Simulation summary

When orthorhombic AgAu2GeSr (No. 44) is calculated with r²SCAN, the Sr-site Vzz is -0.08 ×10²¹ V/m², the magnitude of the Sr quadrupole coupling constant is 0.583 MHz, the max. NQR freq. (Sr) is 0.097 MHz and the Ag-site Vzz is 5.02 ×10²¹ V/m².

When NbSn (P213) is calculated with r²SCAN, the Nb-site Vzz is 0.73 ×10²¹ V/m², the EFG asymmetry (Nb) is 0.00, the magnitude of the Nb quadrupole coupling constant is 5.64 MHz, the max. NQR freq. (Nb) is 0.941 MHz, the Sn-site Vzz is -12.1 ×10²¹ V/m² and the EFG asymmetry (Sn) is 0.00.

We ran r²SCAN on Li4RhH4 (I4/m) and found that its Li-site Vzz is -0.19 ×10²¹ V/m², its EFG asymmetry (Li) is 0.96, its magnitude of the Li quadrupole coupling constant is 0.179 MHz, its max. NQR freq. (Li) is 0.102 MHz, its Rh-site Vzz is 1.42 ×10²¹ V/m² and its EFG asymmetry (Rh) is 0.00.

We ran r²SCAN+rVV10 on triclinic C19H14Cl3N2ORh (No. 2) and found that its Rh-site Vzz is -6.34 ×10²¹ V/m², its EFG asymmetry (Rh) is 0.08, its O-site Vzz is -1.08 ×10²¹ V/m², its EFG asymmetry (O) is 0.73, its magnitude of the O quadrupole coupling constant is 0.669 MHz and its max. NQR freq. (O) is 0.185 MHz.

When monoclinic F6K5Na (No. 12) is calculated with r²SCAN, the Na-site Vzz is -0.129 ×10²¹ V/m², the EFG asymmetry (Na) is 0.43, the magnitude of the Na quadrupole coupling constant is 0.324 MHz and the max. NQR freq. (Na) is 0.167 MHz.

We ran r²SCAN on tetragonal Al2MnPdPt2Ti2 (No. 115) and found that its Ti-site Vzz is -0.25 ×10²¹ V/m², its magnitude of the Ti quadrupole coupling constant is 1.48 MHz, its max. NQR freq. (Ti) is 0.316 MHz, its Mn-site Vzz is -0.16 ×10²¹ V/m² and its EFG asymmetry (Mn) is 0.00.

When triclinic AsBaBiO5 (No. 2) is calculated with r²SCAN, the Ba-site Vzz is 6.93 ×10²¹ V/m², the EFG asymmetry (Ba) is 0.59, the magnitude of the Ba quadrupole coupling constant is 39.5 MHz, the max. NQR freq. (Ba) is 20.9 MHz, the Bi-site Vzz is -82.4 ×10²¹ V/m² and the EFG asymmetry (Bi) is 0.41.

When RbK2CeCl6 (P21/c) is calculated with r²SCAN+U, the Rb-site Vzz is -2.94 ×10²¹ V/m², the EFG asymmetry (Rb) is 0.14, the magnitude of the Rb quadrupole coupling constant is 9.48 MHz, the max. NQR freq. (Rb) is 4.76 MHz, the K-site Vzz is 1.22 ×10²¹ V/m² and the EFG asymmetry (K) is 0.76.